First-principles data

Calculations on FeNi2Ir (P4/mmm) with r2SCAN yield a formation energy of -0.12 eV per atom.
Calculations on Ca3IrGa3 (C2/m) with r2SCAN yield a formation energy of -0.59 eV per atom.